{"compound": "Cd3Hg3Zn2Se8", "space_group": "Cmm2", "method": "LDA", "unit cell volume [Å³]": 843.2, "number of atoms in the cell": 32}
{"compound": "tetraindium tritelluride", "space_group": "R-3m", "method": "vdW-DF3-opt1", "unit cell volume (hexagonal axes, Z = 3) [Å³]": 635.9, "volume per atom [Å³]": 30.28}